Calculated properties

| Compound | Space group | Functional | Result |
|---|---|---|---|
| Au14CuPd | #123 | r²SCAN | absorptive part of the interband relative permittivity at 0.5 eV 31; absorptive part of the interband relative permittivity at 0.75 eV 8.2; absorptive part of the interband relative permittivity at 1 eV 3.7; absorptive part of the interband relative permittivity at 1.25 eV 2.9; absorptive part of the interband relative permittivity at 1.5 eV 5.1; absorptive part of the interband relative permittivity at 2 eV 6.3 |
| Zn2NiSr2 | #12 | r²SCAN | absorptive part of the interband relative permittivity at 3 eV 5.8; absorptive part of the interband relative permittivity at 5 eV 2.2 |
| AlPtZr | #62 | r²SCAN | absorptive part of the interband relative permittivity at 0.5 eV 53; absorptive part of the interband relative permittivity at 0.75 eV 45; absorptive part of the interband relative permittivity at 1 eV 37; absorptive part of the interband relative permittivity at 1.25 eV 35; absorptive part of the interband relative permittivity at 1.5 eV 25; absorptive part of the interband relative permittivity at 2 eV 17 |
| Ti3Zn | I4/mmm | r²SCAN | absorptive part of the interband relative permittivity at 0.5 eV 67; absorptive part of the interband relative permittivity at 0.75 eV 50; absorptive part of the interband relative permittivity at 1 eV 44; absorptive part of the interband relative permittivity at 1.25 eV 35; absorptive part of the interband relative permittivity at 1.5 eV 31; absorptive part of the interband relative permittivity at 2 eV 26 |
| Ga4CoCa2Ge2 | #139 | r²SCAN | absorptive part of the interband relative permittivity at 0.5 eV 22; absorptive part of the interband relative permittivity at 0.75 eV 27; absorptive part of the interband relative permittivity at 1 eV 25; absorptive part of the interband relative permittivity at 1.25 eV 28; absorptive part of the interband relative permittivity at 1.5 eV 26; absorptive part of the interband relative permittivity at 2 eV 21 |
| IrRh2Se6 | #12 | r²SCAN | absorptive part of the interband relative permittivity at 3 eV 20; absorptive part of the interband relative permittivity at 5 eV 7.0 |
| quadruple perovskite Fe4CdCu3O12 | - | r2SCAN+U | absorptive part of the interband relative permittivity at 0.5 eV 14; absorptive part of the interband relative permittivity at 0.75 eV 8.0; absorptive part of the interband relative permittivity at 1 eV 8.7; absorptive part of the interband relative permittivity at 1.25 eV 11; absorptive part of the interband relative permittivity at 1.5 eV 7.9; absorptive part of the interband relative permittivity at 2 eV 6.1 |
| AgPt4Fe3 | #123 | r²SCAN | absorptive part of the interband relative permittivity at 3 eV 15; absorptive part of the interband relative permittivity at 5 eV 6.2 |
| GaYBr | #164 | r2SCAN+rVV10 | absorptive part of the interband relative permittivity at 0.5 eV 0.80; absorptive part of the interband relative permittivity at 0.75 eV 0.41; absorptive part of the interband relative permittivity at 1 eV 2.0; absorptive part of the interband relative permittivity at 1.25 eV 9.7; absorptive part of the interband relative permittivity at 1.5 eV 6.8; absorptive part of the interband relative permittivity at 2 eV 21 |
| Ga3PdNb12 | #47 | r²SCAN | absorptive part of the interband relative permittivity at 0.5 eV 153; absorptive part of the interband relative permittivity at 0.75 eV 74; absorptive part of the interband relative permittivity at 1 eV 47; absorptive part of the interband relative permittivity at 1.25 eV 41; absorptive part of the interband relative permittivity at 1.5 eV 36; absorptive part of the interband relative permittivity at 2 eV 30 |
| AgPSe | #62 | r²SCAN | absorptive part of the interband relative permittivity at 3 eV 11; absorptive part of the interband relative permittivity at 5 eV 8.1 |
| AgMnZr2 | #123 | r²SCAN | absorptive part of the interband relative permittivity at 3 eV 12; absorptive part of the interband relative permittivity at 5 eV 6.5 |